Computed values

HSE06 run on NaBa3CuTe4 in R3m finished: calculated least direct gap = 1.65 eV, calculated band gap with spin-orbit coupling = 1.42 eV